DFT results

formula  space group  theory  magnetic moment per atom [μB per atom]
Co1 Ru1 Si1  F-43m  vdW-DF-cx  0.47
Co2 F1 O4 P1  C2/c  r2SCAN+U+rVV10  0.00
Br1 Cs3 Po1  P3m1  r2SCAN+rVV10  0.00
As2 Cd1 Sr2  Cmc21  HSE06 hybrid DFT  0.00
Ca2 Li1 Pt2  Immm  DFT (PBEsol)  0.00
Ba2 O6 Sc1 W1  Fm-3m  DFT (PBE)  0.00
Pd2 Sb1 Sn1  P-6m2  DFT (PBEsol)  0.00
Fe8 Si1 Zr3  R-3m  r2SCAN meta-GGA  0.00
B1 Si3 V5  P63/mcm  DFT (PBE)  0.00
sulvanite-type Cu3NbTe4  -  HSE06 hybrid DFT  0.00
Al1 Ga1 N2  Pna21  HSE06 hybrid DFT  0.00
Au1 In1 S4 Tl2  I4/mcm  HSEsol  0.00